When NaMoF4 (sodium molybdenum fluoride) in P2/c is calculated with DFT-PBE, the unit-cell volume (12 atoms) is 160.6 Å³.

We ran SevenNet-l3i5 (machine-learned potential) on WRu4Al3 intermetallic in I4/mmm and found that its conventional cell volume is 224.5 Å³ and its number of atoms in the cell is 16.

We ran DFT-PBE on Ga3AlAs2Sb2 in R3m and found that its volume of the conventional unit cell (hexagonal axes) is 646.8 Å³ and its number of atoms in the cell is 24.

When magnesium chloride (MgCl2) in P63/mmc is calculated with vdW-DF-cx, the unit cell volume is 159.5 Å³ and the number of atoms in the cell is 6.

We ran DFT-PBEsol on NiZn2Si in I-4m2 and found that its unit cell volume (Z = 2) is 99.65 Å³.

When GdPS in Pnma is calculated with DFT-PBE, the unit-cell volume (12 atoms) is 242.8 Å³ and the volume per atom is 20.23 Å³.

When Cs4Rb2OTe2 in C2/m is calculated with DFT-r2SCAN, the unit cell volume (18 atoms) is 740.9 Å³.

When TlBS3 in P21/c is calculated with DFT-PBE, the unit cell volume (20 atoms) is 468.0 Å³.

We ran r2SCAN+rVV10 on ThRhGe3 (thorium rhodium germanide) in I4mm and found that its cell volume (10 atoms) is 192.0 Å³.

When Ni10SnP3 (nickel tin phosphide) in P-3m1 is calculated with DFT-r2SCAN, the cell volume is 477.5 Å³, the number of formula units Z is 3 and the volume per atom is 11.37 Å³.

When W4S7Se in Cm is calculated with rVV10, the volume of the conventional unit cell is 455.0 Å³, the number of formula units Z is 2 and the volume per atom is 18.96 Å³.

We ran GFN1-xTB (tight binding) on fluorite-type cobalt disilicide and found that its unit-cell volume (Z = 4) is 164.1 Å³.

When C12H16OSe2 in P-1 is calculated with r2SCAN+rVV10, the cell volume V (Z = 2) is 582.2 Å³.

We ran HSE06+D3 on HgP4 (mercury phosphide) in R-3m and found that its volume of the unit cell (hexagonal axes, Z = 3) is 314.7 Å³.

When CuCd2InS4 (copper cadmium indium sulfide) in I-42m is calculated with DFT-r2SCAN, the volume of the conventional unit cell (16 atoms) is 371.5 Å³.

When indium monosulfide (InS) in Pbca is calculated with r2SCAN+rVV10, the unit cell volume (16 atoms) is 387.0 Å³ and the volume per atom is 24.19 Å³.

When Hf2NbTiO8 in P-4m2 is calculated with PET-OMat-S (machine-learned potential), the volume of the unit cell (Z = 1) is 130.8 Å³ and the volume per atom is 10.90 Å³.

We ran DFT-r2SCAN on Pb4HfZr3S12 (lead hafnium zirconium sulfide) in Pm and found that its volume of the unit cell is 489.8 Å³ and its number of atoms in the cell is 20.

When LaSe2 in Pma2 is calculated with mBEEF, the unit cell volume (Z = 4) is 316.2 Å³ and the volume per atom is 26.35 Å³.

We ran DFT-r2SCAN on Cu3Ag intermetallic in C2/m and found that its cell volume is 207.7 Å³ and its number of formula units Z is 4.

When TiGa intermetallic in Cmcm is calculated with DFT-HSE06, the conventional cell volume is 126.8 Å³ and the number of formula units Z is 4.

When Sc6TeSe5 in P-6m2 is calculated with DFT-r2SCAN, the unit cell volume is 253.7 Å³ and the number of atoms in the cell is 12.

When Sr2GaSi (strontium gallium silicide) in Amm2 is calculated with r2SCAN+rVV10, the cell volume V is 232.4 Å³ and the number of formula units Z is 2.

When Mn2FeGa3 intermetallic in P4/mmm is calculated with DFT-PBEsol, the unit-cell volume is 151.5 Å³ and the number of atoms in the cell is 12.

We ran PBEsol+SOC on ThSn intermetallic in Pm-3m and found that its unit cell volume is 55.85 Å³ and its number of formula units Z is 1.

We ran DFT-r2SCAN on Ca3Ga3Al in C2/m and found that its unit cell volume is 677.6 Å³ and its number of atoms in the cell is 28.

When rhombohedral barium titanate is calculated with RPBE, the cell volume V (hexagonal axes) is 211.2 Å³ and the number of atoms in the cell is 15.

We ran r2SCAN+rVV10 on LaPtSb (lanthanum platinum antimonide) in F-43m and found that its unit cell volume is 315.6 Å³, its number of formula units Z is 4 and its volume per atom is 26.30 Å³.

We ran DFT-r2SCAN on KBaHgSb (potassium barium mercury antimonide) in F-43m and found that its unit cell volume (Z = 4) is 575.2 Å³ and its volume per atom is 35.95 Å³.

When HfGe3O8 in P2 is calculated with DFT-r2SCAN, the unit cell volume (12 atoms) is 118.6 Å³.

We ran DFT-r2SCAN on Ti4VAl2CN2 in R3m and found that its volume of the unit cell (hexagonal axes) is 365.4 Å³ and its number of atoms in the cell is 30.

When manganese (Mn) in Im-3m is calculated with MEAM (force field), the volume of the unit cell (2 atoms) is 24.94 Å³.